[DFT-r2SCAN] GdWB2 in Pmmn: unit-cell volume (Z = 2) = 113.8 Å³
[DFT (LDA)] SnGeSi4 in P3m1: unit cell volume = 265.7 Å³, number of atoms in the cell = 12
[r2SCAN+rVV10] CuGeI3 in P21/m: volume of the conventional unit cell (Z = 2) = 317.6 Å³
[PET-OMAD-S (machine-learned potential)] Ga2Al2BP5 in R3m: unit-cell volume (hexagonal axes, Z = 3) = 554.1 Å³, volume per atom = 18.47 Å³
[r2SCAN+rVV10] NiSnSb2S6 in P-1: cell volume (20 atoms) = 451.6 Å³
[r2SCAN+U] Al4V2O9 in P-3c1: volume of the conventional unit cell = 272.4 Å³, number of formula units Z = 2
[r2SCAN+D3(BJ)] rhombohedral InSe: unit cell volume (hexagonal axes) = 354.8 Å³, number of formula units Z = 6
[PET-OMAD-S (machine-learned potential)] MgZn5S3Te3 in P31m: volume of the conventional unit cell (Z = 1) = 289.7 Å³, volume per atom = 24.14 Å³
[DFT-r2SCAN] Nb2SeS in Fmm2: cell volume (64 atoms) = 1070 Å³
[DFT-r2SCAN] Al3BSb2As2 in Pmm2: cell volume V = 187.3 Å³, number of formula units Z = 1
[DFT-HSE06] TiWRhGa in Imm2: unit cell volume (8 atoms) = 117.6 Å³
[DFT-PBE] CdBeSeTe in P3m1: unit cell volume (Z = 1) = 104.4 Å³
[DFT-PBEsol] GaInO3 in R3c: cell volume (hexagonal axes, 30 atoms) = 331.9 Å³, volume per atom = 11.06 Å³
[HSE06+D3] ScBi3Sb2Se9 in P3m1: cell volume = 415.3 Å³, number of formula units Z = 1
[r2SCAN+U] NaV2F6 in P4/nbm: unit-cell volume (18 atoms) = 239.8 Å³
[DFT-r2SCAN] parkerite-type Rh3Bi2Se2: cell volume = 594.2 Å³, number of formula units Z = 4
[BLYP] ScCo2BSi in Fmm2: conventional cell volume (Z = 4) = 245.1 Å³
[r2SCAN+D3(BJ)] CH4 in I-43m (remark: doubtful: two programs disagree under rVV10): unit cell volume (10 atoms) = 92.07 Å³
[DFT-HSE06] Ag16In8B8OS31 in P1: unit cell volume = 1288 Å³, number of atoms in the cell = 64
[DFT-r2SCAN] TiSi in Cmmm: volume of the unit cell = 57.58 Å³, number of formula units Z = 2
[DFT-HSE06] Ag6TeO6 in R-3 (remark: doubtful: it relaxed to a cell whose proportions differ from the given one's by over 8%): conventional cell volume (hexagonal axes) = 584.8 Å³, number of formula units Z = 3
[MACE-MPA-0 (machine-learned potential)] InAlO3 in C2/m: unit cell volume (20 atoms) = 224.9 Å³
[r2SCAN+rVV10] TaCoNiAl5 in Pmm2: unit cell volume (Z = 1) = 109.8 Å³
[PET-OMat-S (machine-learned potential)] AgGaS2 in Pmn21: volume of the unit cell (Z = 2) = 180.3 Å³, volume per atom = 22.54 Å³